Simulation summary

According to GGA-PBE, Al3GaInAs5 [R3m] has a cell volume V (hexagonal axes) of 740.7 Å³ and a number of formula units Z of 3. At the MACE-MPA-0 (machine-learned potential) level, AlGaScInO6 [R3] shows a conventional cell volume (hexagonal axes) of 326.5 Å³, a number of formula units Z of 3 and a volume per atom of 10.88 Å³. At the PET-MAD-S 1.6 (machine-learned potential) level, Al6VMo [P4/mmm] shows a unit cell volume (Z = 1) of 116.5 Å³. At the PET-OMAD-S+D3(BJ) (machine-learned potential) level, Ti2PbBaO6 [Fm-3m] shows a unit cell volume (Z = 4) of 482.2 Å³ and a volume per atom of 12.06 Å³. According to r2SCAN+rVV10, Heusler SnAg2Li [Fm-3m] has a cell volume (Z = 4) of 285.0 Å³ and a volume per atom of 17.81 Å³. According to WC, BiNa2Rb [Pmmn] has a unit cell volume (Z = 2) of 300.8 Å³ and a volume per atom of 37.60 Å³. According to GFN1-xTB (tight binding), ordered Si0.5Ge0.5 [P3m1] has a volume of the unit cell of 231.5 Å³ and a number of atoms in the cell of 10. According to BEEF-vdW, HfMo3S6Te2 [P3m1] has a cell volume V (Z = 1) of 264.2 Å³.